We ran DFT (PBEsol) on Ga4BN2P3 in R3m and found that its V/N is 15.3 A^3/atom.
We ran r²SCAN+rVV10 on Ba8As5O in I-4 and found that its heat of formation is -1.47 eV/atom.
We ran HSE06 hybrid DFT on Hf2N in I41/amd and found that its minimum optical phonon frequency ω_min at the Γ point (imaginary modes negative) is 119.9 cm-1.
When monoclinic K3Nd(PO4)2 in P21/m is calculated with r²SCAN+rVV10, the heat of formation is -2.86 eV/atom.
When monoclinic Tl2Cu2ZrS4 in C2/m is calculated with r2SCAN meta-GGA, the electronic contribution to the dielectric constant from r2SCAN is 11.20.
When monoclinic Ag4GeTe3 in Cc is calculated with r²SCAN+rVV10, the hydrostatic pressure coefficient of the energy gap is -50.0 meV/GPa, the calculated band gap volume deformation potential is 1.95 eV, the calculated direct band gap deformation potential ∂E_g,dir/∂ln V is 0.64 eV and the B is 39.1 GPa.
When Sb2Te3(0001) covered by rhombohedral Ga2O3(0001) is calculated with r²SCAN+rVV10 with HSE06 band edges, the valence band offset (Ga2O3 relative to Sb2Te3) is -2.21 eV and the conduction band offset (Ga2O3 relative to Sb2Te3) is 2.21 eV.
We ran HSE06 hybrid DFT on tetragonal Cs2SnClBr5 in I4mm (same cell size and shape as Cs2GeClBr5) and found that its calculated energy band gap is 2.71 eV.
We ran r2SCAN meta-GGA on hexagonal Cu6GaSn in P-6m2 and found that its mean Cu Bader volume is 12.3 Å3, its mean Ga Bader volume is 13.9 Å3 and its mean Sn Bader volume is 17.1 Å3.
When tetragonal K3NaCl8F4 in I4/mmm is calculated with HSE06 hybrid DFT, the V/N is 24.1 A^3/atom.
When Mg5Ta3N8 in R-3m is calculated with r2SCAN meta-GGA, the bulk modulus B_0 is 212 GPa.
We ran r²SCAN+U on monoclinic Ca2CoVO6 in P21/m and found that its heat of formation is -2.53 eV/atom.
When a Ba vacancy in hexagonal BaAl(BO3)F2 (barium aluminum borate difluoride) in P-62c is calculated with r²SCAN with HSE06 band edges, the trap level E_t − E_v (-/2-) is 2.28 eV and the trap depth E_c − E_t (-/2-) is 6.02 eV.
When the hexagonal CaMgCu(10-10) surface in P-62m (19.5 Å thin film) is calculated with r2SCAN meta-GGA, the surface energy γ is 0.83 J m-2.
When SrPtSn2Si in I4mm is calculated with r2SCAN meta-GGA, the electron occupation of the 5d subshell per platinum atom is 9.1, the band center ε_5d − E_F of occupied Pt states is -3.98 eV, the electron occupation of the 5s subshell per tin atom is 1.5, the band center ε_5s − E_F of occupied Sn states is -7.35 eV, the electron occupation of the 5p subshell per tin atom is 2.8 and the band center ε_5p − E_F of occupied Sn states is -3.55 eV.
We ran r2SCAN meta-GGA on monoclinic Mg3ZnIn in C2/m and found that its volume-normalised absorption cross-section of a small spherical particle in water over 400–700 nm is 4.9 μm²/μm³ and its volume-normalised absorption cross-section of a small spherical particle in water over 700–1350 nm is 1.7 μm²/μm³.